Calculated properties

With r2SCAN meta-GGA, we obtain for interstitial B in NiZnSb in F-43m (remark: sensitive to the k-mesh) a binding energy of a single interstitial B atom of -2.67 eV.